{"formula": "CoTiS3O12", "sg": "Cc, monoclinic", "xc": "r2SCAN+U", "electrons per atom (filled shells, O 2p)": 4.9, "band centre from the valence band top (filled shells, O 2p) [eV]": -3.75}
{"formula": "Al2(SeO4)3", "sg": "R-3", "xc": "r2SCAN meta-GGA", "electrons per atom (filled shells, Al 3p)": 0.7, "band centre from the valence band top (filled shells, Al 3p) [eV]": -5.54, "electrons per atom (filled shells, Se 4p)": 1.4, "band centre from the valence band top (filled shells, Se 4p) [eV]": -5.67, "electrons per atom (filled shells, O 2p)": 4.9, "band centre from the valence band top (filled shells, O 2p) [eV]": -2.35}
{"formula": "Au2CsSbSe4", "sg": "I222, orthorhombic", "xc": "r2SCAN+rVV10", "electrons per atom (filled shells, Sb 5p)": 2.6, "electrons per atom (filled shells, Se 4p)": 4.6, "band centre from the valence band top (filled shells, Se 4p) [eV]": -2.47}
{"formula": "ReTb2B6", "sg": "Pbam, orthorhombic", "xc": "r2SCAN meta-GGA", "electrons per atom (filled shells, Tb 5d)": 2.1, "band centre from the Fermi level (filled shells, Tb 5d) [eV]": -3.39, "electrons per atom (filled shells, Re 5d)": 5.7, "band centre from the Fermi level (filled shells, Re 5d) [eV]": -2.45, "electrons per atom (filled shells, B 2p)": 2.4, "band centre from the Fermi level (filled shells, B 2p) [eV]": -3.76}
{"formula": "PtI3Br", "sg": "Cc, monoclinic", "xc": "r2SCAN+rVV10", "electrons per atom (filled shells, Pt 5d)": 8.5, "band centre from the valence band top (filled shells, Pt 5d) [eV]": -4.02, "electrons per atom (filled shells, I 5p)": 5.0, "band centre from the valence band top (filled shells, I 5p) [eV]": -2.47, "electrons per atom (filled shells, Br 4p)": 5.4, "band centre from the valence band top (filled shells, Br 4p) [eV]": -1.89}
{"formula": "Pd3MgO6", "sg": "Cmmm, orthorhombic", "xc": "r2SCAN meta-GGA", "electrons per atom (filled shells, Pd 4d)": 8.1, "band centre from the valence band top (filled shells, Pd 4d) [eV]": -3.79, "electrons per atom (filled shells, O 2p)": 4.9, "band centre from the valence band top (filled shells, O 2p) [eV]": -4.12}
{"formula": "Sn4AuPd15", "sg": "P4/mmm, tetragonal", "xc": "r2SCAN meta-GGA", "electrons per atom (filled shells, Sn 5p)": 2.4, "band centre from the Fermi level (filled shells, Sn 5p) [eV]": -4.25}
{"formula": "Ga4HgAs4S", "sg": "R3m, rhombohedral", "xc": "r2SCAN meta-GGA", "electrons per atom (filled shells, Hg 5d)": 9.9, "band centre from the valence band top (filled shells, Hg 5d) [eV]": -6.86, "electrons per atom (filled shells, Ga 4s)": 1.1, "band centre from the valence band top (filled shells, Ga 4s) [eV]": -7.00, "electrons per atom (filled shells, Ga 4p)": 1.8, "electrons per atom (filled shells, As 4s)": 1.5}
{"formula": "Rb2TlLaBr6", "sg": "P21/c", "xc": "r2SCAN+rVV10", "electrons per atom (filled shells, Rb 4p)": 6.0, "band centre from the valence band top (filled shells, Rb 4p) [eV]": -9.43, "electrons per atom (filled shells, Tl 6s)": 1.9, "band centre from the valence band top (filled shells, Tl 6s) [eV]": -3.19, "electrons per atom (filled shells, Tl 6p)": 0.8, "electrons per atom (filled shells, La 5d)": 1.6}
{"formula": "Ga8Cu3Sc3", "sg": "Immm, orthorhombic", "xc": "r2SCAN meta-GGA", "electrons per atom (filled shells, Ga 4p)": 2.4, "band centre from the Fermi level (filled shells, Ga 4p) [eV]": -3.96}
{"formula": "GaSc3N", "sg": "Cmcm, orthorhombic", "xc": "r2SCAN meta-GGA", "electrons per atom (filled shells, Sc 3d)": 1.7, "band centre from the Fermi level (filled shells, Sc 3d) [eV]": -1.96, "electrons per atom (filled shells, Ga 4s)": 1.3, "band centre from the Fermi level (filled shells, Ga 4s) [eV]": -6.31, "electrons per atom (filled shells, Ga 4p)": 2.8, "band centre from the Fermi level (filled shells, Ga 4p) [eV]": -1.71}
{"formula": "Sr2YbSbBr3", "sg": "P4/mmm", "xc": "r2SCAN+rVV10", "electrons per atom (filled shells, Yb 5d)": 1.2, "band centre from the valence band top (filled shells, Yb 5d) [eV]": -4.35, "electrons per atom (filled shells, Yb 4f)": 13.9, "band centre from the valence band top (filled shells, Yb 4f) [eV]": -0.08, "electrons per atom (filled shells, Sb 5s)": 1.6, "band centre from the valence band top (filled shells, Sb 5s) [eV]": -9.34}
{"formula": "Zn3Pt2Ca", "sg": "P6/mmm, hexagonal", "xc": "r2SCAN meta-GGA", "electrons per atom (filled shells, Pt 5d)": 9.4, "band centre from the Fermi level (filled shells, Pt 5d) [eV]": -3.33, "electrons per atom (filled shells, Zn 3d)": 10, "band centre from the Fermi level (filled shells, Zn 3d) [eV]": -7.60}
{"formula": "C15H10BrFO", "sg": "P-1", "xc": "r2SCAN+rVV10", "electrons per atom (filled shells, Br 4p)": 5.0, "band centre from the valence band top (filled shells, Br 4p) [eV]": -2.35, "electrons per atom (filled shells, F 2p)": 5.3, "band centre from the valence band top (filled shells, F 2p) [eV]": -5.94}
{"formula": "GeO2", "sg": "Pbcn", "xc": "r2SCAN meta-GGA", "electrons per atom (filled shells, Ge 4s)": 0.6, "band centre from the valence band top (filled shells, Ge 4s) [eV]": -8.23, "electrons per atom (filled shells, Ge 4p)": 1.0, "band centre from the valence band top (filled shells, Ge 4p) [eV]": -5.01, "electrons per atom (filled shells, O 2p)": 5.0, "band centre from the valence band top (filled shells, O 2p) [eV]": -3.09}
{"formula": "Tb4IrIn", "sg": "F-43m", "xc": "r2SCAN meta-GGA", "electrons per atom (filled shells, Tb 5d)": 2.1, "band centre from the Fermi level (filled shells, Tb 5d) [eV]": -1.73, "electrons per atom (filled shells, Ir 5d)": 8.1, "band centre from the Fermi level (filled shells, Ir 5d) [eV]": -2.80, "electrons per atom (filled shells, In 5s)": 1.1, "band centre from the Fermi level (filled shells, In 5s) [eV]": -5.75}